Simulation summary

Formula	Space group	Theory	Unit cell volume [Å³]	Number of formula units Z
Sr2InNbO6	P21/c	r2SCANh	266.4	2